crystal & space group & theory & cell volume (12 atoms) [Å³] \\
\hline
AsTeTh & P2₁/c, monoclinic & DFT (PBE) & 333.4 \\